DFT results

monoclinic Cs8Br3Cl4F (space group C2/m) by r2SCAN + spin-orbit coupling -> valence spin splitting 0.00 meV, valence spin splitting coefficient α 0.00 eV Å, conduction spin splitting 0.00 meV, conduction spin splitting coefficient α 0.00 eV Å
rhombohedral Ca2PbTeO6 (space group R3) by r2SCAN + spin-orbit coupling -> valence spin splitting 3 meV, conduction spin splitting 14 meV, conduction spin splitting coefficient α 0.26 eV Å
Ag3Cl3F2 (space group Cm) by r2SCAN + spin-orbit coupling -> valence spin splitting 14 meV, valence spin splitting coefficient α 0.06 eV Å, conduction spin splitting 19 meV
monoclinic Rb2PbCe2S6 (space group C2/m) by r2SCAN + spin-orbit coupling -> valence spin splitting 0.00 meV, valence spin splitting coefficient α 0.00 eV Å, conduction spin splitting 0.00 meV, conduction spin splitting coefficient α 0.00 eV Å
monoclinic BiO2 (space group C2/c) by r2SCAN + spin-orbit coupling -> valence spin splitting 0.00 meV, valence spin splitting coefficient α 0.00 eV Å, conduction spin splitting 0.00 meV, conduction spin splitting coefficient α 0.00 eV Å
monoclinic Rb2AgAu3I8 (space group C2/c) by r2SCAN + spin-orbit coupling -> valence spin splitting 0.00 meV, valence spin splitting coefficient α 0.00 eV Å, conduction spin splitting 0.00 meV, conduction spin splitting coefficient α 0.00 eV Å
monoclinic Rb6Si2O7 (space group P2_1/c) by r2SCAN + spin-orbit coupling -> valence spin splitting 0.00 meV, valence spin splitting coefficient α 0.00 eV Å, conduction spin splitting 0.00 meV, conduction spin splitting coefficient α 0.00 eV Å
orthorhombic K2CuCl3 (space group Pnma) by r2SCAN + spin-orbit coupling -> valence spin splitting 0.00 meV, valence spin splitting coefficient α 0.00 eV Å, conduction spin splitting 0.00 meV, conduction spin splitting coefficient α 0.00 eV Å
LaCuZnP2 (space group P3m1) by r2SCAN + spin-orbit coupling -> valence spin splitting 0.00 meV, conduction spin splitting 0.00 meV
monoclinic Ag2IF·H2O (space group P2_1) by r2SCAN + spin-orbit coupling -> valence spin splitting 47 meV, valence spin splitting coefficient α 0.28 eV Å, conduction spin splitting 0.00 meV, conduction spin splitting coefficient α 0.07 eV Å
C8H4O4Sn (space group C2) by r2SCAN + spin-orbit coupling -> valence spin splitting 3 meV, conduction spin splitting 0.00 meV
orthorhombic Rb2NaGeBr5 (space group Cmc2_1) by r2SCAN + spin-orbit coupling -> valence spin splitting 3 meV, valence spin splitting coefficient α 0.13 eV Å, conduction spin splitting 110 meV
CaSnWO6 (space group P-31c) by r2SCAN + spin-orbit coupling -> valence spin splitting 0.00 meV, valence spin splitting coefficient α 0.00 eV Å, conduction spin splitting 0.00 meV, conduction spin splitting coefficient α 0.00 eV Å
monoclinic Ba5Si2N6 (space group C2/m) by r2SCAN + spin-orbit coupling -> valence spin splitting 0.00 meV, valence spin splitting coefficient α 0.00 eV Å, conduction spin splitting 0.00 meV, conduction spin splitting coefficient α 0.00 eV Å
tetragonal Rb2TlZn2F7 (space group I4/mmm) by r2SCAN + spin-orbit coupling -> valence spin splitting 0.00 meV, valence spin splitting coefficient α 0.00 eV Å, conduction spin splitting 0.00 meV, conduction spin splitting coefficient α 0.00 eV Å
triclinic CaBi6O4(AsO4)4 (space group P-1) by r2SCAN + spin-orbit coupling -> valence spin splitting 0.00 meV, valence spin splitting coefficient α 0.00 eV Å, conduction spin splitting 0.00 meV, conduction spin splitting coefficient α 0.00 eV Å
orthorhombic Na4(AsO4)(OH) (space group Pnma) by r2SCAN + spin-orbit coupling -> valence spin splitting 0.00 meV, valence spin splitting coefficient α 0.00 eV Å, conduction spin splitting 0.00 meV, conduction spin splitting coefficient α 0.00 eV Å
monoclinic CaGa2SiO6 (space group C2/c) by r2SCAN + spin-orbit coupling -> valence spin splitting 0.00 meV, valence spin splitting coefficient α 0.00 eV Å, conduction spin splitting 0.00 meV, conduction spin splitting coefficient α 0.00 eV Å
tetragonal CsNpF8 (space group P4/nmm) by r2SCAN + spin-orbit coupling -> valence spin splitting 0.00 meV, valence spin splitting coefficient α 0.00 eV Å, conduction spin splitting 0.00 meV, conduction spin splitting coefficient α 0.00 eV Å
triclinic C2H3AgN3O4Re (space group P-1) by r2SCAN + spin-orbit coupling -> valence spin splitting 0.00 meV, valence spin splitting coefficient α 0.00 eV Å, conduction spin splitting 0.00 meV, conduction spin splitting coefficient α 0.00 eV Å
monoclinic Li3FeH7 (space group Cm) by r2SCAN + spin-orbit coupling -> valence spin splitting 0.00 meV, conduction spin splitting 0.00 meV, conduction spin splitting coefficient α 0.05 eV Å
orthorhombic Cs5Au2OI (space group Immm) by r2SCAN + spin-orbit coupling -> valence spin splitting 0.00 meV, valence spin splitting coefficient α 0.00 eV Å, conduction spin splitting 0.00 meV, conduction spin splitting coefficient α 0.00 eV Å
Fr3AlF6 (space group Fm-3m) by r2SCAN + spin-orbit coupling -> valence spin splitting 0.00 meV, valence spin splitting coefficient α 0.00 eV Å, conduction spin splitting 0.00 meV, conduction spin splitting coefficient α 0.00 eV Å
monoclinic Ca2InTaO6 (space group P2_1/c) by r2SCAN + spin-orbit coupling -> valence spin splitting 0.00 meV, valence spin splitting coefficient α 0.00 eV Å, conduction spin splitting 0.00 meV, conduction spin splitting coefficient α 0.00 eV Å
Ca6AlN5 (space group P63/mcm) by r2SCAN + spin-orbit coupling -> valence spin splitting 0.00 meV, valence spin splitting coefficient α 0.00 eV Å, conduction spin splitting 0.00 meV, conduction spin splitting coefficient α 0.00 eV Å
orthorhombic Sr2SnS4 (space group Cmmm) by r2SCAN + spin-orbit coupling -> valence spin splitting 0.00 meV, valence spin splitting coefficient α 0.00 eV Å, conduction spin splitting 0.00 meV, conduction spin splitting coefficient α 0.00 eV Å
Li2PbTeO6 (space group Pnn2) by r2SCAN + spin-orbit coupling -> valence spin splitting 1 meV, conduction spin splitting 0.00 meV
LaTeF (space group P63/mmc) by r2SCAN + spin-orbit coupling -> valence spin splitting 0.00 meV, valence spin splitting coefficient α 0.00 eV Å, conduction spin splitting 0.00 meV, conduction spin splitting coefficient α 0.00 eV Å
tetragonal InAlMoO6 (space group P4_2nm) by r2SCAN + spin-orbit coupling -> valence spin splitting 0.00 meV, conduction spin splitting 0.00 meV
triclinic Y2MoO3(SeO3)3 (space group P-1) by r2SCAN + spin-orbit coupling -> valence spin splitting 0.00 meV, valence spin splitting coefficient α 0.00 eV Å, conduction spin splitting 0.00 meV, conduction spin splitting coefficient α 0.00 eV Å
monoclinic C15H18O7 (space group P2_1) by r2SCAN + spin-orbit coupling -> valence spin splitting 0.00 meV, conduction spin splitting 0.00 meV
cubic Si3Cl8 (space group F-43c) by r2SCAN + spin-orbit coupling -> valence spin splitting 0.00 meV, conduction spin splitting 0.00 meV